1. glassy S-Ge (49 at.% Ge, balance S): r²SCAN+rVV10 (remark: a learned potential made the glass) electronic dielectric constant 10.1, relative permittivity ε_r (static) 23.2
2. glassy HfAlON (24 at.% Hf, 16.7 at.% Al, 32 at.% O and 27.3 at.% N): r²SCAN+rVV10 (remark: a learned potential made the glass) electronic dielectric constant 4.94, relative permittivity ε_r (static) 19.4
3. glassy Te-As-Se-Sb (28 at.% As, 14 at.% Se and 6 at.% Sb, balance Te): r²SCAN+rVV10 (remark: a learned potential made the glass) electronic dielectric constant 14.4, relative permittivity ε_r (static) 30.1
4. glassy Si-Zr-Te-O (cation ratio Si:Zr:Te = 35:15:50): r²SCAN+rVV10 (remark: a learned potential made the glass) electronic dielectric constant 3.56, relative permittivity ε_r (static) 13.8
5. amorphous Ti63Nb30Ta7 oxide: r²SCAN+rVV10 (remark: a learned potential made the glass) electronic dielectric constant 5.42, relative permittivity ε_r (static) 29.2
6. glassy silicon magnesium aluminum zirconium oxide (Mg/(Si+Mg+Al+Zr) = 0.22, Al/(Si+Mg+Al+Zr) = 0.17, Zr/(Si+Mg+Al+Zr) = 0.15): r²SCAN+rVV10 (remark: a learned potential made the glass) electronic dielectric constant 2.77, relative permittivity ε_r (static) 8.08
7. glassy AlHfSiON (25.1 at.% Al, 11.7 at.% Hf, 5 at.% Si, 32.6 at.% O and 25.6 at.% N): r²SCAN+rVV10 (remark: a learned potential made the glass) electronic dielectric constant 4.13, relative permittivity ε_r (static) 13.1
8. amorphous Si54Na30Al16 oxide: r²SCAN+rVV10 (remark: a learned potential made the glass) electronic dielectric constant 2.23, relative permittivity ε_r (static) 6.09
9. glassy Se-As-Sb-Ge (24 at.% As, 21 at.% Sb and 9 at.% Ge, balance Se): r²SCAN+rVV10 (remark: a learned potential made the glass) electronic dielectric constant 10.4, relative permittivity ε_r (static) 18.4
10. glassy Zr-Si-Hf-O (cation ratio Zr:Si:Hf = 51:35:14): r²SCAN+rVV10 (remark: a learned potential made the glass) electronic dielectric constant 3.67, relative permittivity ε_r (static) 15.2
11. glassy La₈.₁O₅₇.₃B₁₅Si₃.₁Mg₁₆.₅: r²SCAN+rVV10 (remark: a learned potential made the glass) electronic dielectric constant 2.97, relative permittivity ε_r (static) 10.7
12. glassy zirconium lanthanum titanium silicon oxide (La/(Zr+La+Ti+Si) = 0.26, Ti/(Zr+La+Ti+Si) = 0.12, Si/(Zr+La+Ti+Si) = 0.11): r²SCAN+rVV10 (remark: a learned potential made the glass) electronic dielectric constant 4.26, relative permittivity ε_r (static) 20.7